trigonal Hf6Te2S in P-31m, no. 162 was studied in a learned potential, on a structure that the potential relaxed and DFT didn't, where its volume after relaxation with a machine-learning interatomic potential instead of DFT equals 22.18 A^3/atom, its MLIP formation energy (MLIP-relaxed structure, no DFT relaxation) equals -0.634 eV atom⁻¹ and its ML-potential decomposition energy (negative if stable, structure relaxed by the potential and not by DFT) equals 181 meV per atom. Within DFT (r2SCAN), a free-standing 2D crystal of orthorhombic LuScS2Br2 in Pmm2, no. 25 (1L) (remark: doubtful: it includes the strain energy of another functional's geometry) is found to have an E_form of -2.24 eV atom⁻¹. Within r2SCAN+rVV10, Zr(0001) on Ti2N(111) (anti-rutile structure) is found to have an interface separation energy of 3.57 J/m2, a work of adhesion (lesser of the work of separation and twice the metal surface energy) of 3.57 J/m2, a Young's contact angle of 34 degrees and a film–substrate separation of 1.19 Å. Within DFT (r2SCAN), monoclinic Y2O3 in C2/m is found to have a clamped-ion permittivity ε_∞ computed with the r2SCAN functional of 4.03. In the lab, Y2O3 (Ia-3) shows an electronic permittivity of 3.7 (square of refractive index).